optB88-vdW predicts that K3RbBr4F4 in Amm2, orthorhombic has a volume of the unit cell of 586.8 Å³, a number of formula units Z of 2 and a volume per atom of 24.45 Å³.
RPBE gives Ba3GeTe4 in Pm-3m a unit cell volume of 341.7 Å³, a number of formula units Z of 1 and a volume per atom of 42.71 Å³.